According to r2SCAN with HSE06 band edges, a sulfur dopant on an oxygen site in In₂O(PO₄) in P1̄, No. 2 (site multiplicity 2, Wyckoff letter i, coordinates 0.26, 0.99, 0.04) has a zero-phonon line (ZPL) for electron capture at q = +1 of 2.26 eV, a relaxation energy for electron capture in charge state +1 of 0.97 eV, a ⟨ħω⟩ (e⁻ capture, initial q = +1) of 48 meV, a Huang–Rhys factor S (lower bound, electron capture, q = +1) of 20.2, a classical electron capture barrier ΔE_b (initial charge +1) of 0.43 eV and a PL peak position for radiative electron capture by the +1 charge state of 1.29 eV.
At the DFT-r2SCAN level, Hf₂CuB₂ in Cmmm, No. 65 shows a mean imaginary part of the interband dielectric function from 800 to 2500 nm of 21.
According to r2SCAN+U, NbV₃O₈ in Cm, No. 8 has an average Bader volume per Nb atom of 9.3 Å^3, an average Bader volume per V atom of 7.6 Å^3 and an average Bader volume per O atom of 14.0 Å^3.
According to PBEsol, at the ground state's structure, Gd₂LuMg₂Si₃O₁₁N in I4̄, No. 82 has an estimated depth of the Ce³⁺ 5d level below the conduction band edge of 0.31 eV.
According to DFT-r2SCAN, calcium thiogallate (0 0 1) in Fddd, No. 70 (outermost layer half a plane of Ca, subsurface S, from the bulk band edges) has a valence band maximum below the vacuum level of 5.09 eV.
According to r2SCAN+rVV10, Sr2Au2Bi3 in C2/m has a plasma frequency ω_p of 3.49 eV, a Fermi-surface rms average of v_F of 6.76 ×10⁵ m/s, a figure of merit ρ_0λ of 28.8 ×10⁻¹⁶ Ω m², an ω_p,min of 2.41 eV, a largest intraband plasma frequency of 4.39 eV and a resistivity–mean free path product along the best axis of 19.8 ×10⁻¹⁶ Ω m².
According to DFT-r2SCAN, Er₂Te₄O₁₁ in C2/c, No. 15 has an average Bader volume per Er atom of 12.2 Å^3, an average Bader volume per Te atom of 17.3 Å^3 and an average Bader volume per O atom of 13.5 Å^3.
According to DFT-r2SCAN, Gd5Mg3 in P4/mmm has an interstitial electron count per f.u. of 0.06.
According to DFT-HSE06, B on Si's site next to Si on Hf's site in HfSiO4 in I41/amd has a magnetic moment (q = 0) of 1 μ_B, a magnetic moment (q = -1) of 0 μ_B, a magnetic moment (q = -2) of 1 μ_B and a magnetic moment (q = -3) of 0 μ_B.
At the r2SCAN+SOC level, conduction electrons in Ba₅Sn₃ in I4/mcm, No. 140 (remark: The undoped crystal's own electrons and holes change the coefficient by 10 μV/K or more up to 10²⁰ per cm³ at 300 K, up to 10²¹ at 600 K and up to 10²¹ at 900 K, and the second set's often at heavier doping and lower temperature too. Those values, of which some even have their sign reversed, hang on the overlap, and on giving electrons and holes the same relaxation time. r2SCAN can close a real gap. HSE06 gives these bands no gap) shows a thermoelectric power (TEP) at 900 K with doping of 1e+18 per cubic centimetre of 29 uV/K, a thermoelectric power (TEP) at 900 K with doping of 1e+19 per cubic centimetre of 28 uV/K, a thermoelectric power (TEP) at 900 K with doping of 1e+20 per cubic centimetre of 22 uV/K and a thermoelectric power (TEP) at 900 K with doping of 1e+21 per cubic centimetre of -37 uV/K.
At the DFT-PBEsol level, a thin film exposing the (100) face of HfTaSi (about 11 Å thick, orientation given in the ordered crystal's axes, with molybdenum in place of the outermost tantalum) shows a vacuum work function of 4.22 eV.
According to DFT-r2SCAN, Y₂AgGa₂ in C2/m, No. 12 has an yttrium 4d density of states at the Fermi energy per eV per yttrium atom of 0.67, a silver 4d density of states at the Fermi energy per eV per silver atom of 0.063, a gallium 4s density of states at the Fermi energy per eV per gallium atom of 0.012 and a gallium 4p density of states at the Fermi energy per eV per gallium atom of 0.34.
At the r2SCAN with HSE06 band edges level, an interstitial hydrogen atom in CuGaTeS in Cc, No. 9 (growth conditions most conducive to defect formation) (remark: further charges may be stable) shows a formation energy (E_F = E_g/2) of 1.92 eV.
At the DFT-HSE06 level, the Ba 3d5/2 photoelectron line of Ba₄Nb₂O₉ in P6₃/m, No. 176 shows a binding energy E_B (E_VBM = 0) of 773.36 eV.
According to DFT-r2SCAN, Hf₄GaN₂ in Cmcm, No. 63 has a worst-axis ρ_0λ of 37.8 ×10⁻¹⁶ Ω m².
At the r2SCAN+rVV10 level, ordered W₀.₂₅Mo₀.₇₅Te₁.₅Se₀.₅ in P3m1, No. 156 shows an electron band mass of 0.68 m₀.
At the r2SCAN+SOC level, electrons in YF3 in Cmcm shows a thermoelectric power (TEP) at 300 K with doping of 1e+18 per cubic centimetre of -552 uV/K, a thermoelectric power (TEP) at 300 K with doping of 1e+19 per cubic centimetre of -355 uV/K, a thermoelectric power (TEP) at 300 K with doping of 1e+20 per cubic centimetre of -170 uV/K and a thermoelectric power (TEP) at 300 K with doping of 1e+21 per cubic centimetre of -53 uV/K.
At the DFT-r2SCAN level, FeAuSn₂ in P3̄m1, No. 164 shows an Im ε_inter at ħω = 0.5 eV of 72, an Im ε_inter at ħω = 0.75 eV of 49, an Im ε_inter at ħω = 1 eV of 37, an Im ε_inter at ħω = 1.25 eV of 37, an Im ε_inter at ħω = 1.5 eV of 33 and an Im ε_inter at ħω = 2 eV of 26.
According to DFT-r2SCAN, LaMgGa in P6̄2m, No. 189 has a net spin moment of 0.00 Bohr magnetons per atom.
At the r2SCAN+rVV10 with HSE06 band edges level, a nitrogen dopant on an oxygen site in iodosyl sulfate in C2/c, No. 15 (8f position, fractional coordinates 0.22, 0.49, 0.14, with the compound's decomposition products as reservoirs) shows a formation energy (E_F = E_g/2) of 3.89 eV.
At the DFT-HSE06 level, Pa₂H₂Te₃ in Immm, No. 71 shows a size of the largest magnetic moment inside any protactinium atomic sphere of 0.76 μ_B.
According to r2SCAN+rVV10 with HSE06 band edges, cubic TiPtSn(100) on tetragonal KGa₃(112) has a band offset VBM(TiPtSn) − VBM(KGa₃) of -0.40 eV and a band offset CBM(TiPtSn) − CBM(KGa₃) of 0.29 eV.
At the DFT-HSE06 level, the fluorine vacancy in rhombohedral dysprosium oxyfluoride (remark: further charges may be stable; 4f levels left out) shows a charge-state transition level (0/+) referenced to the VBM of 5.21 eV, a charge-state transition level (0/+) under the CBM of 1.46 eV, a charge-state transition level (−/0) referenced to the VBM of 5.68 eV and a charge-state transition level (−/0) under the CBM of 0.98 eV.
At the DFT (LDA) level, IrRh₅Pt₂Al₈ in Fmmm, No. 69 (remark: doubtful: it includes the strain energy of another functional's geometry) shows an energy of mixing ΔE_mix (reference states: Rh₃PtAl₄ and Ir₃PtAl₄, both in space group Pmmm) of -2.318 meV atom⁻¹.
According to DFT-r2SCAN, ordered CdSiAs₀.₅P₁.₅ in C2, No. 5 (temperature: 600 K) has a frequency below which phonons contribute 50% of κ_L of 33 cm^-1 and a frequency below which phonons contribute 90% of κ_L of 81 cm^-1.
At the DFT-r2SCAN level, CaCu₂SiSe₄ in I4̄2m, No. 121 (remark: without LO-TO splitting) shows a highest Γ-point phonon frequency of 411 cm^-1.
At the DFT-r2SCAN level, Ba₃Pd₂Cu₂ in C2/m, No. 12 shows a single-crystal elastic constant C44 of 17.5 GPa, a single-crystal elastic constant C55 of 18.8 GPa, a single-crystal elastic constant C66 of 16.0 GPa, a single-crystal elastic constant C15 of 1.3 GPa, a single-crystal elastic constant C25 of -1.2 GPa and a single-crystal elastic constant C35 of 2.0 GPa.
According to r2SCAN+rVV10, Rb₃Nd₂TmTe₆ in C2/m, No. 12 has a closest Tm–Te contact distance of 3.07 Å, a closest Nd–Te contact distance of 3.18 Å and a closest Rb–Te contact distance of 3.59 Å.
According to Eliashberg theory (on r2SCAN's linear response, with PBEsol's spin-orbit correction), In₅Te₆ in C2/m, No. 12 has a γ (r2SCAN, with SOC correction if any) of 9.77 mJ/(mol K²), a superconducting transition temperature from anisotropic Eliashberg theory in r2SCAN, including any correction for spin-orbit coupling of 0.4 K, an electron-phonon interaction constant λ of 0.46, an isotropic Eliashberg T_c of 0.4 K, a clean-limit London penetration depth (r2SCAN, with any spin-orbit correction) of 62 nm and a clean-limit coherence length (r2SCAN, with any SOC correction) of 1987 nm.
At the r2SCAN with HSE06 band edges level, the germanium vacancy in stillwellite-type lanthanum borogermanate in P3₁, No. 144 (growth conditions most conducive to defect formation) shows a formation energy (E_F = E_g/2) of 2.77 eV.
At the r2SCAN+rVV10 level, Fr₂AgBr₄ in I4/mmm, No. 139 shows a wavelength at the reflectance minimum of 440 nm and a reflectance at the local minimum of the reflection spectrum of 3 %.
According to DFT-r2SCAN, MoAl₅ (101̄0) in P6₃22, No. 182 (outermost layer MoAl₃, subsurface MoAl₃ and, on the other side, outermost layer 4 Al, subsurface MoAl₃) has a mean E_surf of 1.74 J m⁻² and an isotropic part of the mean tensile surface stress of 0.9 N/m.